First-principles data

## InAlSe2 (I4/mcm)
r2SCAN+rVV10 results
highest phonon frequency: 443 cm-1
mean phonon frequency: 168 cm-1
Debye temperature of the mean phonon frequency: 323 K
widest phonon gap: 88 cm-1
zero point energy: 31.3 meV/atom
isochoric specific heat at 298 K: 0.308 J/(g K)

## tetragonal Ti2FePt (P4/mmm)
r2SCAN results
log moment slope with log volume: 1.97
hydrostatic bulk modulus: 165 GPa